{"compound": "Rb2LiAsF6", "space_group": "Fm-3m", "method": "r2SCAN", "unit-cell volume (Z = 4) [Å³]": 583.3}
{"compound": "cubic Na3SbS4", "method": "PET-MAD-S 1.6 (machine-learned potential)", "unit-cell volume [Å³]": 366.2, "number of atoms in the cell": 16, "volume per atom [Å³]": 22.89}